First-principles data

Crystal; Space group; Theory; Remark; Result
ScCdInO4; R3m; PET-MAD-S 1.6+D3(BJ) (machine-learned potential); -; "cell volume (hexagonal axes, Z = 3) 285.0 Å³; volume per atom 13.57 Å³"
SnSi₃O₈; C2; DFT (PBE); -; "cell volume 350.4 Å³; number of formula units Z 2"
Ru₂Si; Pnma; r2SCAN meta-GGA; -; cell volume (12 atoms) 155.9 Å³
K₃Te₂S; P6̄2m; r2SCAN+rVV10; -; "cell volume (Z = 2) 451.7 Å³; volume per atom 37.64 Å³"
In₄IrBa; Pmma; HSE06 hybrid DFT; -; cell volume (12 atoms) 305.3 Å³
beryllium telluride; Cmc2₁; DFT-LDA; -; "cell volume (8 atoms) 171.3 Å³; volume per atom 21.42 Å³"
In5P3Sb2; Imm2; PET-OMAD-S (machine-learned potential); -; "cell volume 573.7 Å³; number of atoms in the cell 20"
La2MnInO6; P21/c; r2SCAN+U+rVV10; -; cell volume (Z = 2) 263.2 Å³
palladium monohydride; P6₃/mmc; r2SCAN+rVV10; -; "cell volume 34.04 Å³; number of formula units Z 2"
barium manganese tungstate; I4/mmm; DFT (PBEsol); not the ground state; "cell volume 269.8 Å³; number of atoms in the cell 20; volume per atom 13.49 Å³"
Sn₃PbO₈; Cmmm; DFT (PBE); -; "cell volume (Z = 2) 319.4 Å³; volume per atom 13.31 Å³"
In₂ZnLa; P4/mmm; AM05; -; "cell volume 97.53 Å³; number of atoms in the cell 4; volume per atom 24.38 Å³"
vanadium(II) sulfide; Pnma; vdW-DF2; -; cell volume (Z = 4) 121.9 Å³
TlPdZrLi; P4̄3m; MACE-MPA-0 (machine-learned potential); -; cell volume (16 atoms) 287.3 Å³
NbCoO₄; I4₁md; r2SCAN+rVV10; -; "cell volume 243.4 Å³; number of formula units Z 4; volume per atom 10.14 Å³"
Mn₃Al₂Zr; P4/mmm; DFT (PBEsol); doubtful: it relaxed to a cell whose proportions differ from the given one's by over 8%; cell volume (Z = 1) 82.14 Å³
Al₂IrMn₂B₂; Cmmm; SevenNet-0 (machine-learned potential); doubtful: it relaxed to a cell whose proportions differ from the given one's by over 8%; "cell volume (14 atoms) 147.0 Å³; volume per atom 10.50 Å³"
SnRbCsSiTe₄; P2₁/c; r2SCAN+rVV10; -; cell volume (32 atoms) 1241 Å³
MnGe2; I4/mmm; HSE06 hybrid DFT; doubtful; "cell volume 103.0 Å³; number of formula units Z 2"
Ni₃SrB; Imma; vdW-DF2; -; cell volume (20 atoms) 321.5 Å³
La3SiO2N3; Fmm2; r2SCAN meta-GGA; -; cell volume (72 atoms) 1031 Å³
silver chromium dioxide; C2/m; SevenNet-0 (machine-learned potential); -; "cell volume 101.3 Å³; number of formula units Z 2; volume per atom 12.66 Å³"
Mg2PtCu; I-4m2; r2SCAN meta-GGA; -; cell volume (8 atoms) 122.3 Å³
AlIn₂BP₄; Cm; DFT (PBEsol); -; "cell volume (Z = 2) 324.6 Å³; volume per atom 20.29 Å³"
In3GaP4; Pm-3m; PET-MAD-S 1.6 (machine-learned potential); -; "cell volume 158.7 Å³; number of formula units Z 1"
PbH₂S₂; P3̄m1; vdW-DF; -; "cell volume 115.0 Å³; number of formula units Z 1; volume per atom 23.01 Å³"
BiKF₄; P4/mmm; r2SCAN meta-GGA; -; cell volume (6 atoms) 98.22 Å³
GaNiRuZr; F4̄3m; MACE-MPA-0 (machine-learned potential); -; "cell volume (Z = 4) 241.6 Å³; volume per atom 15.10 Å³"
tantalum(II) oxide; C2/m; r2SCAN meta-GGA; -; "cell volume 237.4 Å³; number of atoms in the cell 20"
GaRhLi₂O₄; P3̄m1; DFT (PBE); -; cell volume (Z = 1) 93.76 Å³
Ta₅As₄; I4/m; r2SCAN meta-GGA; -; cell volume (Z = 2) 333.4 Å³
SnSrS₃; Cmcm; r2SCAN+SOC; -; "cell volume (20 atoms) 462.1 Å³; volume per atom 23.11 Å³"